Sc6Ga2C (Fm-3m) / PET-OMAD-S (machine-learned potential) / unit cell volume 677.9 Å³ / number of formula units Z 4
ZrTa3Pt2Ge4 (Cm) / DFT (PBEsol) / cell volume 331.4 Å³ / number of formula units Z 2
CoWMo6 (C2/m) / EAM (force field) (remark: not the ground state) / unit cell volume (Z = 2) 246.2 Å³
Rb3NiO2(O2)2 (P-1) / r2SCAN+U / conventional cell volume 395.6 Å³ / number of formula units Z 2 / volume per atom 19.78 Å³
AlTaO4 (P-4m2) / DFT (PBEsol) / unit cell volume (Z = 1) 58.65 Å³ / volume per atom 9.775 Å³
CaTl2Bi2 (P63/mmc) / DFT (PBEsol) / conventional cell volume (Z = 2) 354.7 Å³ / volume per atom 35.47 Å³
Sn2OF2 (C2/m) / DFT-LDA / unit cell volume (20 atoms) 343.5 Å³
Cs2LuScSe4 (R-3m) / r2SCAN meta-GGA / volume of the conventional unit cell (hexagonal axes) 726.6 Å³ / number of formula units Z 3
InN (P-6m2) / SevenNet-l3i5 (machine-learned potential) / unit cell volume 27.41 Å³ / number of atoms in the cell 2
Bi4Se3 (R-3m) / PET-OMat-S+D3(BJ) (machine-learned potential) / volume of the conventional unit cell (hexagonal axes, 42 atoms) 1265 Å³
Ba2OBr2 (Cmmm) / RPBE / cell volume 330.3 Å³ / number of atoms in the cell 10 / volume per atom 33.03 Å³
Sc6Be16Si7 (Fm-3m) / r2SCAN meta-GGA / unit cell volume 1392 Å³ / number of atoms in the cell 116
Ta3Pt4 (I4/mmm) / r2SCAN meta-GGA / unit cell volume 230.6 Å³ / number of atoms in the cell 14
HgZn4Te5 (Imm2) / r2SCAN+rVV10 / unit cell volume 586.0 Å³ / number of formula units Z 2 / volume per atom 29.30 Å³
Sc2SN (P4/mmm) / DFT (PBEsol) / unit-cell volume (Z = 1) 56.80 Å³
Cu7Zn2 (P-62m) / DFT (PBEsol) / unit cell volume (9 atoms) 106.3 Å³
Pb3Cd3SSe5 (P3m1) / DFT (PBEsol) / unit cell volume 297.2 Å³ / number of atoms in the cell 12
AgNiO2 (P1) / r2SCAN meta-GGA / volume of the unit cell 591.4 Å³ / number of atoms in the cell 48
Fe2CoNi5 (P2/m) / EAM (force field) / cell volume V 88.88 Å³ / number of atoms in the cell 8
NiAsO3 (P-31m) / HSE06 hybrid DFT / unit cell volume (10 atoms) 125.4 Å³
Na2Mg2PAs (P4mm) / DFT (PBEsol) / volume of the unit cell 131.5 Å³ / number of formula units Z 1 / volume per atom 21.92 Å³
NaCdInBr6 (P312) / r2SCAN+rVV10 / volume of the conventional unit cell 266.5 Å³ / number of formula units Z 1 / volume per atom 29.61 Å³
RbGaPH (P3m1) / r2SCAN meta-GGA / unit cell volume (Z = 1) 85.32 Å³
NaGa2AlF6 (Fm-3m) / r2SCAN meta-GGA / unit cell volume 531.6 Å³ / number of atoms in the cell 40
InGaAl2P4 (R3m) / SevenNet-l3i5 (machine-learned potential) / cell volume (hexagonal axes, 24 atoms) 529.3 Å³
BaPdNiSi (R3m) / DFT (PBEsol) / volume of the conventional unit cell (hexagonal axes) 247.1 Å³ / number of atoms in the cell 12 / volume per atom 20.60 Å³
BaTaO2N (Pmc21) / DFT (PBEsol) / unit-cell volume 137.7 Å³ / number of atoms in the cell 10
LaPt2Al3 (P6/mmm) / PET-OMAD-S (machine-learned potential) / unit-cell volume 109.8 Å³ / number of formula units Z 1 / volume per atom 18.29 Å³
Ba2SrAg (R3m) / PET-MAD-S 1.6 (machine-learned potential) / conventional cell volume (hexagonal axes) 627.3 Å³ / number of atoms in the cell 12
Os3Ge (P63/mmc) / HSE06 hybrid DFT / conventional cell volume (8 atoms) 112.1 Å³
AgAsF4 (Pmn21) / DFT (PBEsol) / volume of the conventional unit cell (Z = 2) 153.7 Å³
MnFe3 (P63/mmc) / DFT (PBE) / unit cell volume 85.20 Å³ / number of atoms in the cell 8 / volume per atom 10.65 Å³